Sn4S5 (I4/m, no. 87) by r2SCAN+rVV10 => ρ × λ (worst axis) 27.4 ×10⁻¹⁶ Ω m²
CoIr (I41/amd), double counting: fixed, kelvin: 600 by r2SCAN+DMFT at 600 K with a fixed double counting, paramagnetic => DMFT spectral gap in the paramagnetic state 0.0 eV
MgIrLi2 (I4/mmm, no. 139) by r²SCAN => calculated band gap 0.00 eV
Zr2IrAl8 (P4/mmm, no. 123) by r²SCAN => volume-specific absorption cross-section σ_abs/V of a small sphere in H₂O (400–700 nm) 15 μm²/μm³, volume-specific absorption cross-section σ_abs/V of a small sphere in H₂O (700–1350 nm) 6.6 μm²/μm³
SrMg14FeO16 (Pmmm, no. 47) by r2SCAN+U => F_vib(50 K) 67 meV atom⁻¹, F_vib(100 K) 66 meV atom⁻¹, F_vib(200 K) 60 meV atom⁻¹, F_vib(298 K) 47 meV atom⁻¹, F_vib(600 K) -30 meV atom⁻¹, F_vib(1000 K) -187 meV atom⁻¹
PON9 (P21/c, no. 14), (11-1) surface plane by r2SCAN+rVV10 => γ_surf 0.13 J/m2
Cs2LiGdI6 (Fm-3m) by r2SCAN+rVV10 => average Bader charge of Cs 0.86 e, average Bader charge of Li 0.91 e, average Bader charge of Gd 1.87 e, average Bader charge of I -0.75 e
Ba4Mg2CuAuSn4 (Imm2, no. 44) by PBEsol => lowest ω_opt(Γ) (< 0 if imaginary) 40.88 cm-1
GaAl2P2Sb (I-4m2, no. 119), 1 GPa by r²SCAN => cell parameter a 4.007 Å, unit-cell edge length c 17.08 Å, mass density 3.722 g cm⁻³, avg. NN distance rNN 2.426 Å, d_min(Ga–first shell) 2.398 Å, maximum first-shell bond length around gallium 2.398 Å
cubic spinel cadmium chromite by r2SCAN+U => C11 234 GPa, C12 161 GPa, C44 83.2 GPa
CaSn(PO4)2 (C2/c, no. 15) by r²SCAN => valence-band hole effective mass at an angle of 26° to the reciprocal axis c* 1.6 m0, b-axis hole effective mass 1.9 m0, hole eff. mass (7° from [10−1]) 8.1 m0
MnHgCl2 (C2/m) by SOGGA11-X => total magnetic moment per atom 0.00 μB per atom
Cd4SnSSe4 (R3m) by BEEF-vdW => volume 24.5 Å^3/atom
GeSb2Br2 (P-3m1, no. 164) by DD-r2SCANH with spin-orbit coupling => difference between the lowest direct and fundamental band gaps (E_dir − Eg) in DD-r2SCANH 0.00 eV
MgPtIn4 (Cmcm, no. 63) by r²SCAN => real part of the relative permittivity at 633 nm -16, absorptive part ε2 of the complex permittivity for 633 nm light 32
C6H8ClNO2 (P-1, no. 2) by r2SCAN+rVV10 => effective mass of electrons at an angle of 19° to [110] 3.9 m0, effective mass of electrons at an angle of 18° to [1−1−1] 7.2 m0, effective mass of electrons at an angle of 17° to [1−11] 12 m0